Computed values

Fm-3m PbS(110) on Ia-3 Y2O3(110) / r2SCAN+rVV10 with HSE06 band edges / VBO (film relative to the substrate) 2.30 eV / CBO (film relative to the substrate) -2.93 eV
F-43m InP(100) on Fm-3m PbS(100) / r2SCAN+rVV10 with HSE06 band edges / VBO (film relative to the substrate) -0.24 eV
cubic calcium fluoride (111)/cubic germanium(111) / r2SCAN+rVV10 with HSE06 band edges / VBO (film relative to the substrate) -4.77 eV / CBO (film relative to the substrate) 4.05 eV
tetragonal SmSF(001)/rhombohedral CaSnF6(11-20) / r2SCAN+rVV10 with HSE06 band edges (remark: 4f levels left out) / VBO (film relative to the substrate) 3.77 eV / CBO (film relative to the substrate) -2.16 eV
orthorhombic indium monosulfide (010)/trigonal AgScSe2(10-12) / r2SCAN+rVV10 with HSE06 band edges / VBO (film relative to the substrate) -0.264 eV / CBO (film relative to the substrate) 0.274 eV
cubic SiGe(110)/tetragonal Ga2AsP(100) [zincblende (110)] / r2SCAN+rVV10 (remark: not checked against measurements) / VBO (film relative to the substrate) 0.45 eV / CBO (film relative to the substrate) -0.25 eV
tetragonal Cu2CdSiTe4(110)/cubic barium stannate (110), lattice match 3 / r2SCAN+rVV10 with HSE06 band edges / VBO (film relative to the substrate) 2.77 eV / CBO (film relative to the substrate) 1.33 eV
monoclinic zinc metasilicate (110)/tetragonal SrZnF4(101) / r2SCAN+rVV10 with HSE06 band edges / VBO (film relative to the substrate) 2.16 eV / CBO (film relative to the substrate) 0.05 eV